1. orthorhombic CaMg2Au (Cmcm): PBEsol + spin-orbit coupling electron phonon coupling lambda 0.23, three lowest branches share of lambda 25 %, superconducting temperature 0.00 K, superconducting temperature anisotropic 0.00 K, Sommerfeld coefficient with phonon enhancement 5.6 mJ/(K² mol of formula units), states of both spins at Fermi level 0.48 per eV per atom